DFT results

Within PBEsol, YbC6 (P63/mmc) (remark: doubtful) is found to have an electronic density of states near the Fermi level (within about 0.4 eV) of 0.335 states/eV per atom.